First-principles data

Compound  Space group  Case  experimental value  Functional  Result
In3SbTe6  P21/m  Pb substituting for Sb, 1 in 4  -  r2SCAN+D3(BJ)  lattice constant a 12.38 Å; lattice parameter b 4.245 Å; unit-cell parameter c 14.01 Å; ⟨dNN⟩ (dopant site, 5-fold coordination) 3.252 Å; relative change in mean atomic volume 0.229 %
AlInS₃  No. 161  -3% uniaxial strain parallel to [0001]  -  r2SCAN  lattice constant a 6.368 Å; unit-cell parameter c 16.41 Å; crystal density 4.115 g/cm3; average distance from each atom to its closest neighbor 2.419 Å; smallest first-neighbour distance of aluminum 2.391 Å; longest Al bond length in the first coordination shell 2.483 Å
Al₂MoO₉Sr₃  No. 164  -  -  r2SCAN  lattice constant a 5.422 Å; unit-cell parameter c 6.671 Å
CeRhIn5  P4/mmm  -  a = 4.656, c = 7.542 Å (tetragonal)  rVV10  lattice constant a 4.754 Å; unit-cell parameter c 7.624 Å